hexagonal osmium monoboride, spin-orbit: if heavy / the Boltzmann equation for a metal (r2SCAN, scaled by Ziman's formula, with PBEsol's spin-orbit correction) / phonon-limited resistivity at 77 K from the Ziman formula (r2SCAN, including any spin-orbit correction): 0.82 micro-ohm cm